Simulation summary

Compound; Space group; Functional; Result
Al₂Cs₂As₂O₇; Imm2; r2SCAN+rVV10; "unit cell volume 481.8 Å³; number of formula units Z 2"
Al₃NSb₂; P3m1; PET-OMat-S (machine-learned potential); "conventional cell volume 278.0 Å³; number of atoms in the cell 12; volume per atom 23.17 Å³"
calcium palladium oxide Ca₂PdO₃; Immm; MACE-MPA-0 (machine-learned potential); "unit cell volume (Z = 2) 161.5 Å³; volume per atom 13.46 Å³"
rock-salt CdS; -; PET-OMAD-S (machine-learned potential); "volume of the unit cell 157.8 Å³; number of atoms in the cell 8"
HgNaPO₄; Cmcm; DFT-r2SCAN; "unit cell volume 362.3 Å³; number of atoms in the cell 28"
Ti2NbPd; P4/mmm; DFT-r2SCAN; "unit cell volume (Z = 1) 65.56 Å³; volume per atom 16.39 Å³"
TaNbNi2; P4/mmm; DFT-r2SCAN; "unit-cell volume 56.11 Å³; number of formula units Z 1"
yttrium tin nitride Y₃SnN₂; P6₃/mmc; DFT-r2SCAN; "unit cell volume 223.9 Å³; number of atoms in the cell 12"
Mg-Au-In compound Mg₃Au₂In; P4/mmm; DFT-PBEsol; "unit cell volume (6 atoms) 114.3 Å³; volume per atom 19.04 Å³"
Li-Rh-Ga compound LiRh₂Ga; Fm3̄m; DFT-PBEsol; "volume of the unit cell 201.8 Å³; number of formula units Z 4"
LiAlMo2O8; P-1; HSEsol; "conventional cell volume 292.1 Å³; number of formula units Z 2"
tetragonal PtS; -; PET-OMAD-S (machine-learned potential); "volume of the conventional unit cell 73.17 Å³; number of atoms in the cell 4"
Zr2CuSi2AsTe; P4/nmm; r2SCAN+rVV10; "volume of the conventional unit cell (Z = 2) 262.8 Å³; volume per atom 18.77 Å³"
Ag-Ni compound Ag₂Ni₅; I4/mmm; EAM (force field); "unit-cell volume (Z = 2) 180.7 Å³; volume per atom 12.90 Å³"
europium iridium boride EuIr₃B₂; P6/mmm; AM05+U; volume of the unit cell (6 atoms) 80.26 Å³
Ti-Ni compound TiNi₃; Pmmn; DFT-r2SCAN; "cell volume 91.89 Å³; number of atoms in the cell 8; volume per atom 11.49 Å³"